First-principles data

## triclinic manganese oxyhydroxide in P1
r2SCAN+U+rVV10 results
remark: the magnetic order is undecided
lead of parallel spins over the best other order: 0.0 meV per magnetic atom

## Mn2Cr5O12 in Cc
r2SCAN+U results
lead of parallel spins over the best other order: 17 meV per magnetic atom

## tetragonal KCo4O8 in I4/m
DFT-r2SCAN results
remark: the magnetic order is undecided
lead of parallel spins over the best other order: -1.8 meV per magnetic atom

## cubic He2MnMoF6 in Fm-3m
DFT-r2SCAN results
lead of parallel spins over the best other order: -13 meV per magnetic atom

## hexagonal FeB3O6 in P63/m
r2SCAN+U results
lead of parallel spins over the best other order: -1 meV per magnetic atom

## tetragonal NiFeO(AsO4) in P4122
r2SCAN+U results
lead of parallel spins over the best other order: -50 meV per magnetic atom

## tetragonal CoTiAs2O6 in I-42d
r2SCAN+U results
lead of parallel spins over the best other order: -7 meV per magnetic atom

## MgFe2SiO6 in P-1
DFT-PBE results
lead of parallel spins over the best other order: -367 meV per magnetic atom

## ThCrH8 in Amm2
DFT-r2SCAN results
lead of parallel spins over the best other order: 17 meV per magnetic atom

## orthorhombic Ca4NiPt4Ag in Pmmm
DFT-r2SCAN results
lead of parallel spins over the best other order: 4 meV per magnetic atom

## orthorhombic lithium iron(III) oxide in Pnnm
r2SCAN+U results
lead of parallel spins over the best other order: -200 meV per magnetic atom

## tetragonal ZnMnF4 in I41md
DFT-r2SCAN results
lead of parallel spins over the best other order: -16 meV per magnetic atom